Simulation summary

Task: estimate the DFT (r2SCAN) result for a (0001) slab of NaZnAsO4 (sodium zinc arsenate) [P63, No. 173].
Answer: E_surf 0.6 J/m^2

Q: What does r2SCAN with independent particles and G0W0's gap give for Mg4CdTe5 [I-4, No. 82]?
A: The Abbe coefficient is 15.2, the spread in the absorption edge across light polarizations is 0.00 eV, the high-frequency dielectric constant ε_∞ in the independent-particle approximation is 5.01, the theoretical maximum solar cell efficiency for a film 30 nm thick is 0.128 % and the abs. coeff. (589 nm) is 0.00 per μm.

Task: estimate the hybrid DFT (HSE06) result for a vacancy of Al next to a vacancy of O in rhombohedral LaAlO3 [R-3c] (remark: a level of v_Al–v_O may be missing).
Answer: magnetic moment (q = -1) 0 μB, magnetic moment (q = -2) 1 μB and magnetic moment (q = -3) 0 μB

Task: estimate the HSE06+D3(BJ) result for BiSb3Te6 [Cm, No. 8].
Answer: V/N 32 Å^3/atom

Q: What does r2SCAN+rVV10 give for C3H11NO7P2Zn [P-1, No. 2]?
A: The elastic constant C45 is 2.3 GPa, the elastic constant C46 is -2.7 GPa and the elastic constant C56 is -0.2 GPa.

Task: estimate the GAM result for GaSc3N4 [Imm2].
Answer: conduction-band effective mass 0.31 m0

Q: What does r2SCAN+rVV10 give for cubic PbSe(110)/tetragonal Ba3SiO5(112)?
A: The work of separation is 0.55 J/m^2, the minimum distance across the interface d_min is 2.26 angstrom and the dipole potential step across the interface is 1.63 eV.

Task: estimate the r2SCAN + SOC result for holes in BiSbS3 [Pnma, No. 62] (remark: The undoped crystal's own electrons and holes change the coefficient by 10 μV/K or more up to 10¹⁸ per cm³ at 900 K, and the second set's often at heavier doping and lower temperature too. Those values hang on the gap, and on giving electrons and holes the same relaxation time. r2SCAN usually makes a gap too narrow. HSE06 gives these bands a gap of 1.39 eV).
Answer: absolute Seebeck coefficient S(T = 300 K) at doping level N = 1e+18 cm⁻³ 662 μV/K, absolute Seebeck coefficient S(T = 300 K) at doping level N = 1e+19 cm⁻³ 464 μV/K, absolute Seebeck coefficient S(T = 300 K) at doping level N = 1e+20 cm⁻³ 267 μV/K and absolute Seebeck coefficient S(T = 300 K) at doping level N = 1e+21 cm⁻³ 87 μV/K

Task: estimate the DFT (r2SCAN) result for Mg2STe [I-42d, No. 122].
Answer: C33 60.69 GPa, C44 25.77 GPa, isotropic Poisson ratio (VRH) 0.340, polycrystalline longitudinal sound velocity 4.760 km/s, polycrystalline shear wave velocity 2.344 km/s and elastic Debye temperature θ_D 259.4 K

Task: estimate the DFT (r2SCAN) result for NbIr6Zn5 [Cmmm, No. 65].
Answer: V/N 14 Å^3/atom

Q: What does DFT (r2SCAN) give for the (103) surface of CaNi2Si2 [I4/mmm] (no spin)?
A: The work function Φ is 3.8 eV.

Task: estimate the r2SCAN shifted to the HSE06 gap result for MoO(P2O7) [Pnma, No. 62].
Answer: calculated optical absorption onset relative to E_g 0.01 eV, photon energy at which the direct absorption coefficient reaches 10 μm⁻¹ 2.32 eV, α at 589 nm (direct transitions only) 0.00 per μm and ideal solar conversion efficiency of a 0.5 micron thick PV cell without phonon-assisted absorption 16.1 %

Q: What does DFT (PBEsol) give for TaFe2Pt [P4/mmm, No. 123]?
A: The mean density of states in a window of roughly ±0.4 eV centred on E_F is 0.890 states/eV per atom, the spin polarization ratio near the Fermi energy is -49.42 %, the maximum local spin moment is 1.594 μB, the magnetocrystalline anisotropy energy (positive for an easy axis) is 0.650 meV/atom, the K_u is 7.864 MJ/m³ and the m_L (most magnetic element) is 0.045 μB.

Task: estimate the DFT (PBEsol) result for CdCN2 (cadmium carbodiimide) [R-3m, No. 166] (-0.5% biaxial strain in the (0001) plane).
Answer: frequency of the lowest Γ-point optical mode (negative values denote imaginary frequencies) 191.8 cm-1, average ε_∞ 4.627, direction-averaged n(0) 2.151 and refractive index difference n_e − n_o 0.743

Q: What does r2SCAN+rVV10 with HSE06 band edges give for a film of InSe(0001) [P63/mmc] on rhombohedral GaGeTe(0001)?
A: The VBO (InSe relative to GaGeTe) is -0.931 eV and the CBO (InSe relative to GaGeTe) is -0.613 eV.

Task: estimate the DFT (r2SCAN) result for ScZn11Al [C2/m, No. 12].
Answer: shear modulus 59.1 GPa, elastic modulus (E) 147 GPa, Poisson's ratio (μ) 0.24, density 6.79 g/cm³, hydrostatic bulk modulus 95.5 GPa and universal elastic anisotropy index 0.20

Task: estimate the hybrid DFT (HSE06) result for EuP5O14 [P21/c].
Answer: calculated VBM–CBM gap 3.4 eV

Task: estimate the DFT (r2SCAN) result for Zr3PdPt2Zn2Al [Amm2, No. 38].
Answer: elastic constant C11 176 GPa, elastic constant C12 132 GPa, elastic constant C13 135 GPa, elastic constant C22 238 GPa, elastic constant C23 112 GPa and elastic constant C33 231 GPa

Q: What does HSE06 + SOC give for CdTe/Mg0.4375Hg0.5625Te, coherently strained to (001)-oriented CdTe?
A: The CBO (Mg0.4375Hg0.5625Te relative to CdTe) is -0.287 eV, the VBO (CdTe relative to Mg0.4375Hg0.5625Te) is -0.012 eV, the calculated band gap of CdTe is 1.266 eV and the calculated band gap of Mg0.4375Hg0.5625Te is 0.968 eV.

Q: What does r2SCAN+U give for CaFeF5 [P21/c, No. 14]?
A: The net magnetic moment μ is 0.0 μB/atom.

Task: estimate the DFT (r2SCAN) result for La2IrGa [P21/m, No. 11].
Answer: elastic constant C11 75.2 GPa, elastic constant C12 43.5 GPa, elastic constant C13 39.6 GPa, elastic constant C22 105 GPa, elastic constant C23 62.7 GPa and elastic constant C33 90.1 GPa

Q: What does r2SCAN+rVV10 give for orthorhombic Si2CN4(100)/cubic Th3P4(110)?
A: The work of separation is 1.34 J/m^2, the minimum distance across the interface d_min is 2.18 angstrom and the dipole potential step across the interface is 1.18 eV.

Task: estimate the r2SCAN+rVV10 result for Fd-3m LaRu2(100) on R3m NiS(11-20), fit 2.
Answer: work of separation 3.27 J/m^2, minimum distance across the interface d_min 2.25 angstrom and Φ(LaRu2) − Φ(NiS) -2.98 eV

Task: estimate the r2SCAN and r2SCAN+rVV10 result for CdBeTe2 [Cm, No. 8].
Answer: refractive index for light polarized along the b axis 2.682, RI for light linearly polarised in the direction θ = 84° (from z), φ = 0° (from x) 2.684 and RI for light linearly polarised in the direction θ = 6° (from z), φ = 180° (from x) 2.766

Task: estimate the r2SCAN+rVV10 with HSE06 band edges result for orthorhombic YGe(001)/tetragonal Si3Ge(210) [diamond structure (310)] (remark: this method failed a lab check: a barrier's change between two metals on one substrate).
Answer: Schottky barrier to the conduction band 0.40 eV and Schottky barrier to the valence band 0.42 eV

Q: What does DFT (r2SCAN) give for MgAlO(PO4) [P21/c]?
A: The Al 3p orbital occupancy per atom is 0.7, the centre of gravity of the occupied Al 3p states with respect to the top of the valence band is -3.74 eV, the P 3p orbital occupancy per atom is 1.0, the centre of gravity of the occupied P 3p states with respect to the top of the valence band is -5.19 eV, the O 2p orbital occupancy per atom is 5.2 and the centre of gravity of the occupied O 2p states with respect to the top of the valence band is -2.59 eV.

Q: What does r2SCAN+rVV10 give for Cs8PaO6 [R-3, No. 148]?
A: The total spin mag. moment incl. SO coupling is 0.92 μB per formula unit.

Q: What does hybrid DFT (HSE06) give for Ir2CoGa [P4/mmm, No. 123] (remark: not the ground state)?
A: The mean density of states in a window of roughly ±0.2 eV centred on E_F is 0.291 states/eV per atom, the spin polarization ratio near the Fermi energy is -53.38 % and the maximum local spin moment is 2.478 μB.

Q: What does r2SCAN0 give for LaAuO3 [Ama2, No. 40]?
A: The calculated VBM–CBM gap is 4.4 eV.

Q: What does r2SCAN shifted to the HSE06 gap give for Li4CdGe2S7 [Cc, No. 9]?
A: The refractive index along the b axis at 589 nm is 2.22, the index of refraction at 589 nm for light polarized 18° from the c-axis is 2.22 and the RI at 589 nm (vibration direction 21° from a) is 2.24.

Task: estimate the r2SCAN with HSE06 band edges result for Zn on Se's site in wurtzite ZnSe [P63mc] (in the growth that favours it most).
Answer: formation energy (E_F = E_g/2) 2.65 eV

Q: What does RS-DDH give for CaBr2 (calcium dibromide) [Fm-3m, No. 225]?
A: The calculated VBM–CBM gap is 6.1 eV.